First-principles data

Compound & Symmetry & Case & Functional & Work function Φ [eV] \\
\hline
MgSc$_{3}$In$_{2}$(110) slab & P4/mmm & 10.0 Å film & SCAN+rVV10 & 4.20 \\